Simulation summary

NbGaBa2O6 in Fm-3m
functional: mBEEF
unit cell volume: 527.0 Å³
number of atoms in the cell: 40
volume per atom: 13.18 Å³

MoHfC2 in R-3m
functional: r2SCAN
unit cell volume (hexagonal axes): 135.2 Å³
number of atoms in the cell: 12

TaTiC2 in Pmmn
functional: PBEsol
unit cell volume (Z = 2): 83.78 Å³

Mn3Zn2O8 in C2/m
functional: r2SCAN+U
unit cell volume: 266.0 Å³
number of atoms in the cell: 26

WNi2ZnO6 in R3
functional: r2SCAN+U
unit cell volume (hexagonal axes): 316.8 Å³
number of atoms in the cell: 30

Y2GeBr2 in R-3m
functional: r2SCAN+D4
unit cell volume (hexagonal axes, Z = 3): 436.8 Å³

Pd2CuNa6O6 in Immm
functional: r2SCAN
unit cell volume (Z = 2): 398.4 Å³

TiZrAs in Pnma
functional: r2SCAN
unit cell volume (Z = 4): 212.8 Å³

VNbO4 in I-4m2
functional: MACE-MPA-0 (machine-learned potential)
unit cell volume (12 atoms): 154.8 Å³

ordered Ga0.75Al0.25P0.75Sb0.25 in Amm2
functional: MACE-MPA-0 (machine-learned potential)
unit cell volume: 365.6 Å³
number of atoms in the cell: 16
volume per atom: 22.85 Å³

Cu2Mo in Fd-3m
functional: r2SCAN-L
unit cell volume: 308.4 Å³
number of atoms in the cell: 24

ZnCuGe in F-43m
functional: r2SCAN
unit cell volume (Z = 4): 186.4 Å³

Ni5Fe in P-62m
functional: PBEsol
unit cell volume: 63.09 Å³
number of atoms in the cell: 6

ZnCNi3 in Pm-3m
functional: MACE-MPA-0 (machine-learned potential)
unit cell volume (5 atoms): 52.93 Å³
volume per atom: 10.59 Å³

Ga5RuY in P4/mmm
functional: HSE06
unit cell volume (7 atoms): 126.5 Å³
volume per atom: 18.07 Å³

Zn2IrBa3 in Pnma
functional: r2SCAN
unit cell volume (Z = 4): 820.1 Å³